Calculated properties

Task: estimate the HSE12s result for Sc2SeTe in C2/m.
Answer: calculated energy gap 0.00 eV

Task: estimate the r²SCAN-L result for ordered Zr0.5Ti0.5NbN in Pm (lattice fixed to that of ZrTiMo2N2).
Answer: calculated energy gap 0.00 eV

Q: What does r2SCAN give for Hf2Ni3CuGa2 in P3m1 (-0.75% uniaxial strain along [0001])?
A: The calculated energy gap is 0.00 eV.

In experiments on unstrained HfSe3 (ZrSe3 type, P21/m), the optical gap is 1.02 eV (diffuse reflectance spectroscopy).
Task: estimate the optB88-vdW result for hafnium triselenide (HfSe3) in P2_1/m (+2.25% shear, axes [100] and [010]) (remark: doubtful: the gap is so narrow that the bands may be crossed or inverted).
Answer: calculated energy gap 0.11 eV

Q: What does HSE06 give for NaCa2LaSe4 in P2/m?
A: The calculated energy gap is 2.13 eV.

Q: What does r²SCAN+SOC give for Cu2HgSnTe2Se2 in Fmm2?
A: The calculated energy gap is 0.00 eV.

Q: What does r2SCAN give for Ta3Mo in P21/m?
A: The calculated energy gap is 0.00 eV.

Task: estimate the r²SCAN+rVV10 result for Cs3BaPb2Br9 in P-3m1.
Answer: calculated energy gap 3.30 eV